Simulation summary

Calculations on C28H26N4NiO10 (space group No. 2) with r²SCAN+rVV10 yield a mean N Bader volume of 14.9 Å³, a mean H Bader volume of 4.9 Å³, a mean Ni Bader volume of 8.8 Å³, a mean C Bader volume of 9.7 Å³ and a mean O Bader volume of 17.0 Å³.
Calculations on Eu2O2S (space group No. 164) with HSE06 yield a largest atomic spin magnetic moment of 5.911 μB.
With r²SCAN, we obtain for MnRhGe (space group No. 46) a Ge 4p orbital occupancy per atom of 3.1 and a band center ε_4p − EF of occupied Ge states of -4.17 eV.
With r²SCAN, we obtain for Sc3Co2ZnIn3 (space group No. 174) a Drude plasma energy ħΩ_p of 2.70 eV, a Fermi-surface rms average of vF of 2.65 ×10⁵ m/s, a bulk resistivity × electron mean free path of 20.2 ×10⁻¹⁶ Ω m², an ωp,min of 2.36 eV, a Drude plasma energy (maximum over directions) of 3.28 eV and a ρ0λ along the best axis of 15.4 ×10⁻¹⁶ Ω m².